Simulation summary

LiScPb [F-43m] was studied in r²SCAN, where its volume of the conventional unit cell (12 atoms) equals 307.3 Å³.

Hf$_2$Ir$_3$Pt$_3$B$_2$ [P4mm, no. 99] was studied in GGA-PBE, where its volume of the unit cell equals 150.4 Å³, its number of formula units Z equals 1 and its volume per atom equals 15.04 Å³.

Within r²SCAN, CsB$_2$PO$_6$ [Pna2$_1$, no. 33] is found to have a volume of the unit cell of 581.2 Å³ and a number of formula units Z of 4.

V$_{25}$O$_{32}$ [P1, no. 1] was studied in r2SCAN+U, where its volume of the conventional unit cell (57 atoms) equals 595.6 Å³ and its volume per atom equals 10.45 Å³.